First-principles data

At the r2SCAN level, Ti3Pd2Al2 (R-3m) shows an energy above the ground-state hull of 32 meV per atom, an atomization energy per atom of 4.78 eV per atom, a DOS at the Fermi level of 0.33 per eV per atom, an unrenormalized Sommerfeld coefficient γ_0 of 5.53 mJ/(mol K²) and a mass density of 6.18 g/cm^3. At the r2SCAN level, CuHf₄P (P4/mcc, #124) shows an energy above the ground-state hull of 60 meV per atom, an atomization energy per atom of 6.03 eV per atom, a DOS at the Fermi level of 0.79 per eV per atom, an unrenormalized Sommerfeld coefficient γ_0 of 11.16 mJ/(mol K²), a mass density of 12.39 g/cm^3 and a heat of formation with spin-orbit effects included of -0.574 eV per atom. At the r2SCAN level, Ga₈Zn₂Pt (C2/m, #12) shows an energy above the ground-state hull of 93 meV per atom, an atomization energy per atom of 2.93 eV per atom, a DOS at the Fermi level of 0.28 per eV per atom, an unrenormalized Sommerfeld coefficient γ_0 of 7.2 mJ/(mol K²), a mass density of 7.43 g/cm^3 and a heat of formation with spin-orbit effects included of -0.080 eV per atom. According to r2SCAN, Pa2NHTe2 (Ibam) has an energy above the ground-state hull of 39 meV per atom, an atomization energy per atom of 5.34 eV per atom, a DOS at the Fermi level of 0.49 per eV per atom, an unrenormalized Sommerfeld coefficient γ_0 of 6.96 mJ/(mol K²), a mass density of 9.78 g/cm^3 and a heat of formation with spin-orbit effects included of -1.275 eV per atom. According to r2SCAN, AgMg₂Ca₈ (C2/m, #12) has an energy above the ground-state hull of 50 meV per atom, an atomization energy per atom of 2.14 eV per atom, a DOS at the Fermi level of 1.12 per eV per atom, an unrenormalized Sommerfeld coefficient γ_0 of 28.9 mJ/(mol K²) and a mass density of 2.03 g/cm^3. According to r2SCAN, RhCoLa₂Ge₄ (Amm2, #38) has an energy above the ground-state hull of 0.0 meV per atom, an atomization energy per atom of 4.99 eV per atom, a DOS at the Fermi level of 0.42 per eV per atom, an unrenormalized Sommerfeld coefficient γ_0 of 7.84 mJ/(mol K²) and a mass density of 7.58 g/cm^3. According to r2SCAN, Rh₅SrAs₂ (Immm, #71) has an energy above the ground-state hull of 28 meV per atom, an atomization energy per atom of 4.90 eV per atom, a DOS at the Fermi level of 0.51 per eV per atom, an unrenormalized Sommerfeld coefficient γ_0 of 9.68 mJ/(mol K²) and a mass density of 9.27 g/cm^3. According to r2SCAN, Al₂Zn₄Ca₃ (C2/m, #12) has an energy above the ground-state hull of 21 meV per atom, an atomization energy per atom of 2.46 eV per atom, a DOS at the Fermi level of 0.43 per eV per atom, an unrenormalized Sommerfeld coefficient γ_0 of 9.09 mJ/(mol K²) and a mass density of 3.70 g/cm^3.